Computed values

α-cristobalite silica in #92 | r²SCAN+rVV10 | conventional cell volume 161.8 Å³ | number of formula units Z 4
CuGa2PSeS in #20 | hybrid DFT (HSE06) | volume of the unit cell 491.2 Å³ | number of atoms in the cell 24
Sc2AlN3 in #15 | PET-OMat-S (machine-learned potential) | conventional cell volume 254.8 Å³ | number of formula units Z 4
ErCuO3 in #57 | DFT (r2SCAN) | cell volume V 234.4 Å³ | number of formula units Z 4 | volume per atom 11.72 Å³
MgCd2HgSe4 in #121 | DFT (r2SCAN) | cell volume V 453.3 Å³ | number of formula units Z 2
zinc-blende ZnS in F-43m | DFT-PBEsol | unit cell volume 153.9 Å³ | number of atoms in the cell 8
Mo4VN4 in #87 | PET-OMat-S (machine-learned potential) | cell volume 187.9 Å³ | number of atoms in the cell 18
MgWMn2B4 in #47 | DFT (r2SCAN) | cell volume V (8 atoms) 76.86 Å³
zinc-blende lithium bromide | DFT (r2SCAN) | unit cell volume (8 atoms) 199.9 Å³ | volume per atom 24.99 Å³
NbNO in #12 | DFT (r2SCAN) | cell volume V (Z = 8) 324.5 Å³
TeSe2 in #5 | rVV10 (remark: doubtful: it relaxed to a cell whose proportions differ from the given one's by over 8%) | volume of the unit cell 175.5 Å³ | number of atoms in the cell 6
In2Mo2N3 in #187 | r²SCAN+rVV10 | unit cell volume (7 atoms) 94.01 Å³
PtRh2Se5 in #12 | r²SCAN+rVV10 | cell volume V (Z = 4) 616.0 Å³ | volume per atom 19.25 Å³
yttrium scandate in #12 | DFT (r2SCAN) | cell volume V (20 atoms) 294.8 Å³ | volume per atom 14.74 Å³
Pb2Ge3C in #8 | DFT-PBEsol | unit cell volume 285.4 Å³ | number of atoms in the cell 12
Zr2SbN2 in #139 | r²SCAN+rVV10 | conventional cell volume (Z = 2) 176.7 Å³